Simulation summary

| Formula | Symmetry | Functional | Result |
|---|---|---|---|
| NiPt2B3 | C2/m | r²SCAN+rVV10 | volume of the unit cell 253.0 Å³; number of atoms in the cell 24 |
| SrIr2In5 | Immm | DFT (r2SCAN) | cell volume V 374.9 Å³; number of formula units Z 2 |
| CuInTiSe3 | Cmcm | DFT (r2SCAN) | cell volume 518.6 Å³; number of atoms in the cell 24; volume per atom 21.61 Å³ |
| Ni7Sn3 | C2/m | DFT (r2SCAN) | conventional cell volume (Z = 2) 263.5 Å³ |
| Co3Ni3Sn4Te3S | Cm | SevenNet-l3i5 (machine-learned potential) | conventional cell volume (28 atoms) 530.5 Å³ |
| Li3AlSe3 | P1 | r²SCAN+rVV10 | unit cell volume (Z = 8) 1161 Å³ |
| Ti3ZrS3Se5 | Cm | r²SCAN+D3(BJ) | cell volume 521.3 Å³; number of formula units Z 2; volume per atom 21.72 Å³ |
| Pd8Sn2Bi | Immm | DFT (r2SCAN) | cell volume V 379.7 Å³; number of formula units Z 2 |
| Mg3Se2S | P63/mmc | hybrid DFT (HSE06) | volume of the unit cell (36 atoms) 702.7 Å³ |
| Pb2HgS3 | C2/m | DFT-PBEsol | unit cell volume (Z = 2) 293.6 Å³ |
| Nd2Fe15Co2 | R-3m | DFT (r2SCAN) | unit cell volume (hexagonal axes) 801.4 Å³; number of formula units Z 3; volume per atom 14.06 Å³ |
| IrIn2 | Fm-3m | PET-MAD-S 1.6 (machine-learned potential) | volume of the unit cell 258.9 Å³; number of atoms in the cell 12; volume per atom 21.57 Å³ |
| Hf2PdSi2 | P4/mbm | SevenNet-l3i5 (machine-learned potential) | cell volume (Z = 2) 166.7 Å³ |
| Hg4Zn2S3Se3 | P3m1 | DFT (r2SCAN) | conventional cell volume 305.3 Å³; number of formula units Z 1 |
| RhPtSi | F-43m | DFT (r2SCAN) | unit cell volume 177.9 Å³; number of formula units Z 4; volume per atom 14.82 Å³ |
| calcite-type CoCO3 | - | DFT-PBEsol | volume of the unit cell (hexagonal axes) 270.0 Å³; number of atoms in the cell 30 |
| TaGeAs | P3212 | PET-OMat-S (machine-learned potential) | unit cell volume (9 atoms) 150.9 Å³ |
| HfZrC2 | R-3m | optB88-vdW | unit cell volume (hexagonal axes) 153.7 Å³; number of formula units Z 3 |
| Sc2YAlN4 | Cm | PET-OMAD-S+D3(BJ) (machine-learned potential) | unit cell volume 176.6 Å³; number of atoms in the cell 16 |
| HfS2 | P63mc | r²SCAN+rVV10 | cell volume V (Z = 2) 135.8 Å³ |
| MoRh2 | Immm | DFT (r2SCAN) | conventional cell volume 85.49 Å³; number of formula units Z 2 |
| Sr3Cr2O8 | R-3m | PBE+U | cell volume V (hexagonal axes) 557.7 Å³; number of formula units Z 3 |
| Na2SrSn | F-43m | DFT (r2SCAN) | unit cell volume (16 atoms) 494.2 Å³ |
| Lu5Ni2Cd4 | Pbam | DFT-PBE | unit cell volume 482.2 Å³; number of atoms in the cell 22; volume per atom 21.92 Å³ |